| formula | symmetry | theory | remark | result |
|---|---|---|---|---|
| rhombohedral SrCaO2 | R-3m, No. 166 | r2SCAN+rVV10 | - | total magnetic moment 0.00 μB/formula unit |
| orthorhombic Al2MoTe4 | Cmcm, No. 63 | r2SCAN+rVV10 | - | magnetic moment 0.00 μB/formula unit |
| monoclinic NaBa17Ca9O27 | Cm, No. 8 | PBE0 | the magnetic order is undecided | total magnetic moment per formula unit 1.00 μB |
| CsZnMoF6 | Imma | r2SCAN+U | - | magnetic moment 3.00 μB/formula unit |
| tetragonal Co3Pd4 | I4/mmm, No. 139 | r²SCAN | - | magnetic moment 7.32 μB per formula unit |
| rhombohedral LiHfNS | R-3m, No. 166 | r²SCAN | - | magnetic moment per formula unit 0.00 μB |
| cubic La4Al3FeO12 | Im-3m, No. 229 | PBE | another spin order may be lower | net magnetic moment 1.0 μB/formula unit |
| tetragonal TlSeH | I4/m, No. 87 | r²SCAN | - | total magnetic moment 0.00 μB per formula unit |
| UPtGe | P-62m | HSE06 | another spin order may be lower | net moment 2.35 μB/formula unit |
| cubic Ba2NiH6 | Fm-3m, No. 225 | LDA | - | total magnetic moment per formula unit 0.00 μ_B |
| cubic Ba2BiRuO6 | Fm-3m, No. 225 | r²SCAN | - | total spin moment 0.00 μB/formula unit |
| hexagonal Cs6TcP4 | P63mc, No. 186 | r2SCAN+rVV10 | - | net moment 0.00 μB/formula unit |
| monoclinic LiMnF4 | C2/c, No. 15 | r2SCAN+U+rVV10 | - | net moment 0.00 μB/formula unit |
| rhombohedral Co3Zn4 | R-3m, No. 166 | r2SCAN+rVV10 | - | total magnetic moment 5.10 μB per formula unit |
| ScMnNiPt | F-43m | r²SCAN | another spin order may be lower | magnetic moment 4.92 μB per formula unit |
| cubic CeIn3 | Pm-3m, No. 221 | HSE06+D3 | in its own antiferromagnetic order | total magnetic moment per formula unit 0.00 μ_B |
| orthorhombic Ca2ZrO3 | Immm, No. 71 | r²SCAN | - | net magnetic moment 0.00 μB/formula unit |
| monoclinic Cs3GaO3 | P21/c, No. 14 | r²SCAN | - | magnetic moment 0.00 μB per formula unit |
| tetragonal LiTa8W4N16 | P4/mmm, No. 123 | r²SCAN | - | magnetic moment per formula unit 0.00 μB |
| orthorhombic Fe14CoSi | Cmmm, No. 65 | r²SCAN | - | total magnetic moment 38.16 μB per formula unit |
| orthorhombic Sr3La2As4 | Cmcm, No. 63 | r²SCAN | - | magnetic moment 0.00 μB per formula unit |
| hexagonal CrNiP | P-62m, No. 189 | r²SCAN | - | magnetic moment per formula unit 3.04 μB |
| orthorhombic CsAs4O6F | Amm2, No. 38 | rev-vdW-DF2 | - | total magnetic moment 0.00 μB/formula unit |
| rock-salt lanthanum monoxide | Fm-3m, No. 225 | r²SCAN | - | total spin moment per formula unit 0.00 μB |